DFT results

- OSnTi3 (Cmcm, No. 63): r2SCAN unit cell volume (Z = 4) 296.2 Å³
- Ag2S (Pn-3m): PET-MAD-S 1.6 (machine-learned potential) unit cell volume 159.7 Å³, number of atoms in the cell 6, volume per atom 26.62 Å³
- PbTe (Pm-3m, No. 221): HSE06 unit cell volume 62.52 Å³, number of atoms in the cell 2
- InGaAs2 (Cmmm): r2SCAN unit cell volume 1288 Å³, number of formula units Z 12
- Si2CSn (R3m): r2SCAN unit cell volume (hexagonal axes) 216.4 Å³, number of atoms in the cell 12, volume per atom 18.03 Å³
- Ag3Br2S2 (C2/m, No. 12): r2SCAN unit cell volume 319.5 Å³, number of formula units Z 2
- Cr23C6-type Al3B6Ni20: r2SCAN unit cell volume 1118 Å³, number of formula units Z 4, volume per atom 9.640 Å³
- NpO4Rb2 (I4/mmm, No. 139): PBE unit cell volume 269.5 Å³, number of atoms in the cell 14, volume per atom 19.25 Å³
- S3SiZn (R-3, No. 148): rVV10 unit cell volume (hexagonal axes, 30 atoms) 559.9 Å³
- Cu2SeSnTe3Zn (Cm, No. 8): r2SCAN+rVV10 unit cell volume (16 atoms) 428.3 Å³
- Ca6Ge2O (Fm-3m): PBEsol unit cell volume 858.1 Å³, number of atoms in the cell 36
- Ru2ScSn (P4/mmm, No. 123): r2SCAN unit cell volume 64.68 Å³, number of formula units Z 1
- NbO6Sr2Ti (P4/mmm, No. 123): CHGNet 0.3.0 (machine-learned potential) unit cell volume (10 atoms) 130.1 Å³, volume per atom 13.01 Å³
- GaLa2P3Pd4 (P-4m2, No. 115): r2SCAN unit cell volume 182.3 Å³, number of atoms in the cell 10
- HfNTi2 (Cmmm, No. 65): PBEsol unit cell volume 115.5 Å³, number of atoms in the cell 8
- hematite (Fe2O3): r2SCAN+U unit cell volume (hexagonal axes, Z = 6) 304.2 Å³
- Cd3Ga2O6 (R3m, No. 160): PBEsol unit cell volume (hexagonal axes, 33 atoms) 433.7 Å³
- Cd2CuInS4 (Cm, No. 8): HSE06 unit cell volume 377.1 Å³, number of atoms in the cell 16
- Hf2ZrC3 (P-3m1): r2SCAN unit cell volume 76.14 Å³, number of formula units Z 1, volume per atom 12.69 Å³
- Ge6Se5Te (C2/m): PBEsol unit cell volume (Z = 2) 531.5 Å³, volume per atom 22.15 Å³
- Li2BeP4O12 (P-421c): r2SCAN unit cell volume 435.5 Å³, number of atoms in the cell 38
- BiLi2Se6Ta (R-3, No. 148): PET-OMat-S (machine-learned potential) unit cell volume (hexagonal axes, Z = 3) 719.0 Å³
- AuCsP (Cmce, No. 64): r2SCAN+rVV10 unit cell volume 721.7 Å³, number of atoms in the cell 24
- BaPdCuAl (R3m): PBEsol unit cell volume (hexagonal axes) 278.1 Å³, number of atoms in the cell 12